Within r2SCAN meta-GGA, alpha-CsCl (Pm-3m) is found to have a unit cell volume of 70.91 Å³ and a number of atoms in the cell of 2.